First-principles data

crystal	space group	system	theory	strain energy [meV per atom]	mean in-plane normal stress in the tension-positive convention [GPa]
tetragonal PtLi₈	I4/mmm, no. 139	under biaxial strain of -3.6% in the (001) plane, other dimensions fixed	PET-OMAD-S (machine-learned potential)	7.069	-1.995